Computed values

Formula  Symmetry  Functional  Re εr at 633 nm wavelength  Imaginary permittivity ε″ at 633 nm
Ga₂Ti₂Mg  P4/mbm  r2SCAN  -0.36  17
GaCd₂Ca₃  P-3m1  r2SCAN  -6.3  10